First-principles data

C13H22O (space group P21, no. 4) was studied in r²SCAN+rVV10, where its bulk modulus equals 9 GPa.
Within r²SCAN+rVV10, C11H11BrO2S (space group P-1, no. 2) is found to have an average Bader volume per C atom of 10.8 Å3, an average Bader volume per H atom of 6.2 Å3, an average Bader volume per O atom of 17.7 Å3, an average Bader volume per S atom of 6.8 Å3 and an average Bader volume per Br atom of 40.1 Å3.
Within r2SCAN meta-GGA, NaBaZr2F11 (space group I41/a, no. 88) is found to have an average Bader volume per Na atom of 8.7 Å3, an average Bader volume per Ba atom of 23.6 Å3, an average Bader volume per Zr atom of 9.3 Å3 and an average Bader volume per F atom of 13.5 Å3.
RuPt3 (space group P4/nmm, no. 129) (at 2.5 GPa) was studied in DFT (PBEsol), where its calculated VBM–CBM gap equals 0.00 eV.